crystal; symmetry; method; result
Ag2AlGaSe4; I-4; r2SCAN; "unit cell volume 395.3 Å³; number of atoms in the cell 16; volume per atom 24.71 Å³"
Ti2CCl2 MXene; -; r2SCAN+rVV10; "unit cell volume (Z = 1) 77.02 Å³; volume per atom 15.40 Å³"
cubic thallium iodide; Pm-3m; MS2; unit cell volume (2 atoms) 73.30 Å³
titanium dioxide; P4_2/nmc; r2SCAN+rVV10; "unit cell volume 58.32 Å³; number of formula units Z 2"